LiCu3TiS4 [No. 215]; r²SCANh; volume of the conventional unit cell (Z = 1): 164.3 Å³
Pd3Se2 [No. 155]; PBEsol; conventional cell volume (hexagonal axes, Z = 3): 275.0 Å³
Mg2Si [No. 225]; PBE; unit cell volume: 257.3 Å³; number of formula units Z: 4
CuTlTe2 [No. 122]; r2SCAN; unit cell volume: 503.4 Å³; number of atoms in the cell: 16; volume per atom: 31.46 Å³
KBiS2 [No. 160]; r2SCAN; conventional cell volume (hexagonal axes, Z = 3): 329.8 Å³
RbTl2MoCl8 [No. 10]; r²SCAN+U+rVV10; cell volume: 336.8 Å³; number of formula units Z: 1
W2In2PGe [No. 38]; PBE+D3(BJ); unit cell volume: 227.8 Å³; number of atoms in the cell: 12
KBaCa3Co8GaGe7 [No. 107]; r²SCAN+rVV10; cell volume V: 796.7 Å³; number of formula units Z: 2; volume per atom: 18.97 Å³
Sn5SSe4 [No. 71]; r2SCAN; conventional cell volume: 534.4 Å³; number of formula units Z: 2; volume per atom: 26.72 Å³
CoSb2 [No. 140]; BLYP; cell volume: 255.3 Å³; number of atoms in the cell: 12
Li3TcN3 [No. 14]; r2SCAN; cell volume V (Z = 4): 319.5 Å³; volume per atom: 11.41 Å³
Sc3S4 [No. 220]; r2SCAN; unit-cell volume (Z = 4): 502.3 Å³
BaCeN2 [No. 194]; r2SCAN; unit cell volume (16 atoms): 297.1 Å³; volume per atom: 18.57 Å³
CoAg2Cu3 [No. 164]; EAM (force field); volume of the unit cell (6 atoms): 83.49 Å³
YReFe2Si2 [Cmmm]; optB88-vdW; unit cell volume (Z = 2): 180.8 Å³
Na2(OH)2·3H2O [No. 35]; r²SCAN+rVV10; conventional cell volume: 243.0 Å³; number of atoms in the cell: 30
IrRh2Pt [I-4m2]; LDA; volume of the conventional unit cell (Z = 2): 110.4 Å³; volume per atom: 13.81 Å³
B2 ZrPd; r2SCAN; volume of the unit cell (2 atoms): 37.20 Å³
Sc4PSeS2 [No. 65]; PBEsol; cell volume V (Z = 2): 289.3 Å³; volume per atom: 18.08 Å³
AlCl3 [No. 148]; LDA; unit cell volume (hexagonal axes): 498.5 Å³; number of atoms in the cell: 24
Co8ZnCdSi6 [No. 146]; PET-OMat-S (machine-learned potential); volume of the conventional unit cell (hexagonal axes): 561.0 Å³; number of formula units Z: 3; volume per atom: 11.69 Å³
KS [No. 189]; PBEsol; unit cell volume: 354.9 Å³; number of atoms in the cell: 12; volume per atom: 29.57 Å³
K2GeBr6 [No. 14]; PET-OMat-S (machine-learned potential); unit-cell volume: 616.8 Å³; number of atoms in the cell: 18; volume per atom: 34.27 Å³
HfSb [No. 198]; HISS; conventional cell volume (8 atoms): 174.4 Å³